First-principles data

Formula & Space group & Method & Result \\
\hline
PbPaF7 (lead protactinium fluoride) & No. 11 & r2SCAN shifted to the HSE06 gap & long-wavelength limit of the optical refractive index n∞ 1.70; optical permittivity ε_opt 2.89; real part of the complex refractive index at 589 nm 1.72; long-wavelength Δn 0.011; optical birefringence at 589 nm 0.012; reciprocal dispersive power 43 \\
Au2K2Se3S & No. 38 & r²SCAN & ΔHf -0.7 eV atom⁻¹ \\